Calculated properties

formula	symmetry	case	functional	result
MgZn2-type W₂Ni₃Si	-	-	DFT-r2SCAN	distance to the convex hull 7 meV/atom; cohesive energy of the solid 6.06 eV/atom; D(EF) 0.66 per eV per atom; unenhanced Sommerfeld coefficient γ 9.30 mJ/(mol K²); calculated density 13.17 g/cm^3; spin-orbit-corrected formation energy per atom -0.292 eV/atom
Zr₂Zn₃Ga	Fmmm, no. 69	-	DFT-r2SCAN	distance to the convex hull 0.0 meV/atom; cohesive energy of the solid 3.57 eV/atom; D(EF) 0.42 per eV per atom; unenhanced Sommerfeld coefficient γ 5.94 mJ/(mol K²); calculated density 7.28 g/cm^3
NiGaO3	P63/mmc	-0.5% biaxial strain in the (11-20) plane	PBEsol+DMFT	γ 37.515 mJ/(mol K²)
LaCoPdSb₂	P4/nmm, no. 129	(110)-oriented surface, 4.5 Å film	PBEsol+DMFT	γ 12.585 mJ/(mol K²)